Computed values

formula & space group & theory & result \\
\hline
Ni6SnPb & Cmmm & HISS+SOC & volume of the conventional unit cell 202.3 Å³; number of atoms in the cell 16; volume per atom 12.64 Å³ \\
ordered PbSnS0.5Se1.5 & Pmm2 & r2SCAN+SOC & volume of the conventional unit cell (8 atoms) 223.0 Å³ \\
Mg2Ag & P-62m & PBE & volume of the conventional unit cell (9 atoms) 180.2 Å³ \\
Zr35WReAl17C18 & P3m1 & r2SCAN & volume of the conventional unit cell (Z = 1) 1232 Å³ \\
TlInV2O8 & P-1 & PBE+U & volume of the conventional unit cell 358.3 Å³; number of formula units Z 2; volume per atom 14.93 Å³ \\
Li5Mn3P4 & I-42m & r2SCAN & volume of the conventional unit cell (24 atoms) 388.3 Å³ \\
NiSO & R3m & rev-vdW-DF2 & volume of the conventional unit cell (hexagonal axes) 121.1 Å³; number of formula units Z 3 \\
La2HFCl4 & C2/m & r2SCAN+D3(BJ) & volume of the conventional unit cell (32 atoms) 751.5 Å³ \\
LaZrZn6 & P-6m2 & PBEsol & volume of the conventional unit cell 142.2 Å³; number of formula units Z 1; volume per atom 17.78 Å³ \\
MgCaZn2O4 & P-42m & PBE & volume of the conventional unit cell (Z = 1) 108.1 Å³ \\
AlBN2 & Pmm2 & rev-vdW-DF2 & volume of the conventional unit cell 187.3 Å³; number of formula units Z 4 \\
Cs2KYF6 & P21/c & r2SCAN & volume of the conventional unit cell 419.6 Å³; number of formula units Z 2 \\
CsNaSc2S4 & R-3m & r2SCAN+rVV10 & volume of the conventional unit cell (hexagonal axes) 545.5 Å³; number of formula units Z 3 \\
RuCoPt2Si8 & P2/m & PET-OMat-S (machine-learned potential) & volume of the conventional unit cell 181.3 Å³; number of atoms in the cell 12; volume per atom 15.11 Å³ \\
PbCdS2O6 & Pm & PBEsol & volume of the conventional unit cell (Z = 1) 134.6 Å³ \\
CaPdCu & Imma & r2SCAN & volume of the conventional unit cell (Z = 4) 212.2 Å³ \\
Ta2Pd & P4/nmm & PET-OMAD-S (machine-learned potential) & volume of the conventional unit cell (Z = 2) 99.78 Å³; volume per atom 16.63 Å³ \\
Cd4Zn2STe5 & P3m1 & Stillinger-Weber (force field) & volume of the conventional unit cell (12 atoms) 362.6 Å³; volume per atom 30.21 Å³ \\
SrMg2As2 & P-3m1 & r2SCAN+rVV10 & volume of the conventional unit cell (Z = 1) 123.8 Å³; volume per atom 24.77 Å³ \\
LuIr2Be2 & I4/mmm & r2SCAN & volume of the conventional unit cell 145.1 Å³; number of atoms in the cell 10; volume per atom 14.51 Å³ \\
bcc Mo & - & BEEF-vdW & volume of the conventional unit cell (2 atoms) 31.74 Å³ \\
zinc-blende CrSe & - & PET-OMat-S (machine-learned potential) & volume of the conventional unit cell 196.4 Å³; number of formula units Z 4 \\
SrCa3Ag6Al2 & R3m & r2SCAN+SOC & volume of the conventional unit cell (hexagonal axes) 792.4 Å³; number of formula units Z 3; volume per atom 22.01 Å³ \\
Ir2AlGe2 & P3m1 & r2SCAN+rVV10 & volume of the conventional unit cell (5 atoms) 78.15 Å³ \\